Calculated properties

A Ge-on-Si antisite (Ge_Si) in GeO6Si2 [C2/c] (in the growth environment that most promotes this defect) was studied in r2SCAN with HSE06 band edges (remark: further charges may be stable), where its formation energy with Fermi level in mid gap equals 0.43 eV.
Within r2SCAN+rVV10 with HSE06 band edges, a Sr-on-Mg antisite (Sr_Mg) in Mg2Sb2Sr [P-3m1] (in the growth environment that most promotes this defect) is found to have a formation energy with Fermi level in mid gap of 0.95 eV.
Within r2SCAN with HSE06 band edges, Al vacancy in ScAlTeO6 [P-31c] (in the growth that favours it most) (remark: further charges may be stable) is found to have a formation energy with Fermi level in mid gap of 3.47 eV.
A Be vacancy (V_Be) in chalcopyrite BeN2Si (in the growth environment that most promotes this defect) was studied in r2SCAN with HSE06 band edges, where its formation energy with Fermi level in mid gap equals 4.76 eV.
A La vacancy (V_La) in As2LaP3 [P21/m] (in the growth environment that most promotes this defect) was studied in r2SCAN with HSE06 band edges, where its formation energy with Fermi level in mid gap equals 1.68 eV.
Within r2SCAN with HSE06 band edges, Ni on Mg's site in SrMg2S3 [P-3m1] (in the growth that favours it most) is found to have a formation energy with Fermi level in mid gap of 0.64 eV.
A substitutional Si impurity at the Sb site (Si_Sb) in Cd2K3O6Sb [C2/m] (in the growth environment that most promotes this defect) was studied in r2SCAN with HSE06 band edges (remark: further charges may be stable), where its formation energy with Fermi level in mid gap equals 3.61 eV.
A Mg self-interstitial (Mg_i) in ordered Mg0.5Zn0.5Se [Cm] (in the growth environment that most promotes this defect) was studied in r2SCAN+rVV10 with HSE06 band edges (remark: further charges may be stable), where its formation energy with Fermi level in mid gap equals 1.47 eV.